r2SCAN run on ZnInCrSe4 (Imma) (remark: without LO-TO splitting) finished: top optical phonon = 269 cm-1